| formula | space group | theory | result |
|---|---|---|---|
| tetragonal MgTaAu$_2$ | I4/mmm, #139 | PET-OMat-S (machine-learned potential) | cell volume V 143.5 Å³; number of atoms in the cell 8 |
| orthorhombic BaHfInGe$_2$ | Cmmm, #65 | PBE | unit cell volume 513.0 Å³; number of formula units Z 4; volume per atom 25.65 Å³ |